DFT results

With DFT-PBE, we obtain for MnNbP (space group Pnma, No. 62) (no spin) an energy of formation of -0.82 eV/atom. With SevenNet-0 (machine-learned potential), we obtain for ordered Sn$_{0.75}$Si$_{0.25}$O$_2$ (space group R$\bar{3}$, No. 148) a lowest optical phonon at the zone centre (negative if imaginary) of 74.79 cm⁻¹.